Simulation summary

Formula; Symmetry; System; Theory; Mean isomer shift δ with respect to InSb [mm/s]
BaRhPdSb2; P4/nmm; 121Sb Mössbauer spectrum; DFT-r2SCAN; 0.91
YbSb₂S₄; Pnma; 121Sb nuclear gamma resonance (NGR) spectrum; DFT-r2SCAN; -5.43